Calculations on Bi10La6NbTi in P-31m (biaxially strained by +1% in the (0001) plane) with PET-OMAD-S (machine-learned potential) yield a total energy per atom referenced to zero strain of 1.811 meV/atom and an average of the two in-plane principal stresses (tension taken as positive) of 0.983 GPa. With PET-OMAD-S (machine-learned potential), we obtain for a (100)-oriented surface of CaLa2Mg5 in I4/mmm (slab thickness = 7.4 Å) a surface energy σ of 0.65 J/m2. As measured, Sn3N4 (Fd-3m) has a band gap of 1.6 eV (γ, spinel, direct, approximate) and a density of 7.42 g/cm³ (γ, spinel). With r2SCANh, we obtain for gamma-tin nitride a calculated direct band gap of 1.69 eV and a density ρ of 7.51 g cm⁻³. With r²SCAN, we obtain for the (221) surface of V2C in Pbcn a work function Φ of 3.21 eV.